r2SCAN gives MgRh2IrO6 [R3] a mh* (ab plane) of 11 m0 and a c-axis hole mass mh,c of 3.8 m0.

r2SCAN+rVV10 predicts that triclinic C22H24N2O8 [P-1] has a hole effective mass mh* at 4° from [100] of 3.4 m0 and a mh* (8° from b) of 6.0 m0.

r2SCAN+rVV10 gives tetragonal AlGaBaS4 [P4/nbm] a mh* (ab plane) of 1.1 m0 and a c-axis hole mass mh,c of 1.4 m0.

r2SCAN+rVV10 predicts that triclinic C18H20N2O14S2 [P-1] has a mh* along b of 4.2 m0.

r2SCAN+rVV10 gives (N2H6)(HPO3F)2 [C2/c] a mh* along b of 2.3 m0 and a c-axis hole mass mh,c of 3.2 m0.

r2SCAN+rVV10 gives monoclinic Hg4GeS6 [Cc] an effective hole mass 5° away from the [10−1] direction of 0.40 m0, a mh* along b of 1.3 m0 and an effective hole mass 6° away from the [101] direction of 1.9 m0.

r2SCAN predicts that rhombohedral PuPmO4 [R-3m] has a mh* (ab plane) of 3.3 m0 and a c-axis hole mass mh,c of 2.1 m0.

r2SCAN predicts that monoclinic Cs2PtC4N4Br2 [C2/c] has a mh* along b of 2.8 m0 and a c-axis hole mass mh,c of 6.0 m0.

r2SCAN+rVV10 predicts that monoclinic LiICl6 [C2/m] has a mh* (4° from c) of 1.0 m0, a mh* along b of 4.5 m0 and a hole effective mass mh* at 4° from the (100) normal of 9.2 m0.

r2SCAN predicts that monoclinic GaCo2BiS6 [P21/m] has an effective mass of holes normal to the (100) plane of 0.61 m0, a mh* along b of 0.69 m0 and a c-axis hole mass mh,c of 1.4 m0.

r2SCAN+rVV10 gives rhombohedral PuCa3Br8 [R-3m] a mh* (ab plane) of 31 m0.

r2SCAN predicts that monoclinic Y7O6F9 [C2] has a mh* along b of 0.77 m0 and a c-axis hole mass mh,c of 17 m0.

r2SCAN gives KAcSnO4 [I4mm] a mh* (ab plane) of 6.1 m0 and a c-axis hole mass mh,c of 1.7 m0.

r2SCAN+rVV10 gives monoclinic NbMn2Te3 [P21/m] a mh* along b of 0.12 m0, a c-axis hole mass mh,c of 3.0 m0 and an effective mass of holes normal to the (100) plane of 21 m0.

r2SCAN gives monoclinic Be2MgTeO6 [C2/c] a hole effective mass mh* at 8° from [100] of 1.8 m0, a mh* along b of 3.6 m0 and a hole mass 8° off the ab-plane normal of 11 m0.

r2SCAN+U gives monoclinic FeSeO4F [C2/c] a hole effective mass mh* at 11° from the (100) normal of 1.6 m0, a mh* along b of 4.1 m0 and a mh* (11° from c) of 17 m0.

r2SCAN predicts that rhombohedral Ru3Zr2Sb2 [R3m] has a mh* (ab plane) of 0.42 m0 and a c-axis hole mass mh,c of 0.48 m0.

r2SCAN+rVV10 predicts that rhombohedral InYK2Cl6 [R3] has a mh* (ab plane) of 1.8 m0 and a c-axis hole mass mh,c of 2.4 m0.

r2SCAN+U gives triclinic Ti2Ni3Li5O10 [P-1] a mh* (10° from b) of 1.6 m0, an effective hole mass 23° away from the [111] direction of 6.0 m0 and an effective hole mass 4° away from the [10−1] direction of 8.5 m0.

r2SCAN gives monoclinic Pd3Ca2O8 [C2/m] a hole mass 18° off the ab-plane normal of 8.8 m0, a hole effective mass mh* at 18° from [100] of 15 m0 and a mh* along b of 17 m0.

r2SCAN+rVV10 gives C16H12N2O3 [P-1] an effective hole mass 22° away from the [11−1] direction of 3.0 m0, an effective hole mass 17° away from the [1−11] direction of 5.9 m0 and an effective hole mass 10° away from the [1−1−1] direction of 23 m0.

r2SCAN+rVV10 predicts that tetragonal RhCs2Br2F4 [I4/mmm] has a mh* (ab plane) of 3.4 m0 and a c-axis hole mass mh,c of 1.6 m0.

r2SCAN gives Ca2YTaN4 [P2/m] a mh* along b of 0.32 m0, a hole effective mass mh* at 4° from the (100) normal of 0.58 m0 and a mh* (4° from c) of 0.93 m0.

r2SCAN+rVV10 gives IrSe2F [P3m1] a mh* (ab plane) of 1.2 m0 and a c-axis hole mass mh,c of 2.0 m0.

r2SCAN+rVV10 predicts that monoclinic Na8Sb2S [C2/m] has a mh* along b of 0.29 m0, a mh* (2° from c) of 2.3 m0 and a hole effective mass mh* at 2° from the (100) normal of 6.1 m0.

r2SCAN gives orthorhombic TaK2F7 [Pnma] a mh* along b of 13 m0.

r2SCAN+rVV10 gives triclinic BiN3S4Cl4 [P-1] a hole effective mass mh* at 22° from [100] of 4.4 m0, a hole mass 16° off the ab-plane normal of 9.6 m0 and an effective hole mass 13° away from the [1−10] direction of 20 m0.

r2SCAN predicts that MgSi16O32 [P2/m] has a mh* (2° from c) of 19 m0, a hole effective mass mh* at 2° from the (100) normal of 22 m0 and a mh* along b of 30 m0.

r2SCAN gives monoclinic Tb3PmN4 [P2/c] a mh* along b of 0.47 m0, an effective hole mass 11° away from the [10−1] direction of 0.48 m0 and an effective hole mass 11° away from the [101] direction of 0.49 m0.

r2SCAN predicts that Mg2ZnSnF8 [Cmmm] has a mh* along b of 0.82 m0, a c-axis hole mass mh,c of 2.2 m0 and an effective mass of holes in the a direction of 35 m0.

r2SCAN+rVV10 gives triclinic SnKRbSe3 [P-1] a hole effective mass mh* at 11° from [100] of 0.65 m0, a mh* (8° from c) of 6.1 m0 and an effective hole mass at 6 degrees from the direction perpendicular to the a–c plane of 16 m0.

r2SCAN predicts that Rb2NiIO6 [C2/m] has an effective mass of holes in the a direction of 28 m0 and a mh* along b of 49 m0.